Compound & Functional & Remark & Result \\
\hline
MgO(100)/GaSb(100) heterointerface, coincidence cell 2 & r²SCAN+rVV10 with HSE06 band edges & - & valence offset (film less substrate) -3.81 eV; conduction offset (film less substrate) 2.27 eV \\
BiOBr(001)/Sb$_2$Se$_3$(100) heterointerface & r²SCAN+rVV10 with HSE06 band edges & - & valence offset (film less substrate) -2.34 eV; conduction offset (film less substrate) -0.882 eV \\
AlF$_3$(01$\bar{1}$2)/hexagonal GaN(10$\bar{1}$0) heterointerface & r²SCAN+rVV10 with HSE06 band edges & - & valence offset (film less substrate) -5.28 eV; conduction offset (film less substrate) 2.27 eV \\
CuGaS$_2$(110)/cubic ZnS(110) heterointerface & HSE06 & - & valence offset (film less substrate) 0.96 eV \\
P-3m1 MgAl2C2(10-11) on Pna21 MgSiN2(100) & r²SCAN+rVV10 with HSE06 band edges & - & valence offset (film less substrate) 1.60 eV; conduction offset (film less substrate) -1.46 eV \\
SnO$_2$(101)/CaPtF$_6$(11$\bar{2}$0) heterointerface & r²SCAN+rVV10 with HSE06 band edges & - & valence offset (film less substrate) 0.725 eV; conduction offset (film less substrate) -1.07 eV \\
Fm-3m AgBr(111) on P21/c GeS2(001) & r²SCAN+rVV10 with HSE06 band edges & - & valence offset (film less substrate) 1.90 eV; conduction offset (film less substrate) 0.39 eV \\
AlF$_3$(10$\bar{1}$4)/ScVO$_4$(101) heterointerface & r²SCAN+rVV10 with HSE06 band edges & - & valence offset (film less substrate) -3.26 eV; conduction offset (film less substrate) 3.34 eV \\
Cs$_2$HgO$_2$(101)/PrOBr(001) heterointerface & r²SCAN+rVV10 with HSE06 band edges & 4f levels left out & valence offset (film less substrate) 3.42 eV; conduction offset (film less substrate) 1.45 eV \\
CuInSe$_2$(101)/CuGaSe$_2$(101) heterointerface, coincidence cell 2 & HSE06 & not checked against measurements & valence offset (film less substrate) 0.05 eV; conduction offset (film less substrate) -0.58 eV \\
Fm-3m Mg2Sn(110) on P-4m2 Ga2AsP(100) [zincblende (110)] & r²SCAN+rVV10 with HSE06 band edges & - & valence offset (film less substrate) 0.614 eV; conduction offset (film less substrate) -1.10 eV \\
ZnSnSb$_2$(110)/AgAlTe$_2$(110) heterointerface & r²SCAN+rVV10 & not checked against measurements & valence offset (film less substrate) 0.78 eV; conduction offset (film less substrate) -0.74 eV \\
tetragonal GeO$_2$(100)/InS(010) heterointerface & r²SCAN+rVV10 with HSE06 band edges & - & valence offset (film less substrate) -2.07 eV; conduction offset (film less substrate) -0.212 eV \\
AlAs(110)/YScO$_3$(001) heterointerface & r²SCAN+rVV10 with HSE06 band edges & - & valence offset (film less substrate) 2.70 eV; conduction offset (film less substrate) -1.62 eV \\
P-4m2 InGaAs2(001) [zincblende (100)] on P-3m1 CaMg2As2(10-11) & r²SCAN+rVV10 with HSE06 band edges & - & valence offset (film less substrate) 0.26 eV; conduction offset (film less substrate) -1.02 eV \\
AlGa$_3$N$_4$(010) [wurtzite (11-20)]/Ca$_2$SnO$_4$(010) heterointerface & r²SCAN+rVV10 with HSE06 band edges & - & valence offset (film less substrate) 1.26 eV; conduction offset (film less substrate) 0.522 eV \\
LiB$_3$O$_5$(100)/RhF$_3$(01$\bar{1}$2) heterointerface & r²SCAN+rVV10 with HSE06 band edges & - & valence offset (film less substrate) -1.90 eV; conduction offset (film less substrate) 3.32 eV \\
AgScO$_2$(0001)/BaO$_2$(001) heterointerface & r²SCAN+rVV10 with HSE06 band edges & - & valence offset (film less substrate) 0.773 eV; conduction offset (film less substrate) 0.438 eV \\
P63/mmc Na3As(10-11) on I4/mmm Ba2ZrS4(001) & r²SCAN+rVV10 with HSE06 band edges & - & valence offset (film less substrate) 1.53 eV; conduction offset (film less substrate) 0.886 eV \\
Ga$_2$AsP(100) [zincblende (110)]/BaSnO$_3$(100) heterointerface & r²SCAN+rVV10 with HSE06 band edges & - & valence offset (film less substrate) 2.42 eV; conduction offset (film less substrate) 1.60 eV \\
Cu$_3$NbS$_4$(100)/Gd$_3$NbO$_7$(010) heterointerface & r²SCAN+rVV10 with HSE06 band edges & 4f levels left out & valence offset (film less substrate) 1.81 eV; conduction offset (film less substrate) 0.127 eV \\
RbIO$_3$(11$\bar{2}$0)/HgCdO$_2$(100) heterointerface & r²SCAN+rVV10 with HSE06 band edges & - & valence offset (film less substrate) -0.82 eV; conduction offset (film less substrate) 0.92 eV \\
CoAl$_2$O$_4$(100)/GaAs(100) heterointerface, coincidence cell 2 & r²SCAN+rVV10 with HSE06 band edges & - & valence offset (film less substrate) -1.96 eV; conduction offset (film less substrate) 1.82 eV \\
SrTiN$_2$(001)/CuInS$_2$(110) heterointerface & r²SCAN+rVV10 with HSE06 band edges & - & valence offset (film less substrate) 0.593 eV; conduction offset (film less substrate) 1.32 eV \\